crystal & symmetry & theory & result \\
\hline
Co$_{7}$Ni$_{2}$ & P$\bar{3}$1m & r2SCAN+rVV10 & unit cell volume 95.11 Å³; number of formula units Z 1 \\
RhSbSe & P2$_{1}$3 & r2SCAN+rVV10 & unit-cell volume 238.3 Å³; number of formula units Z 4 \\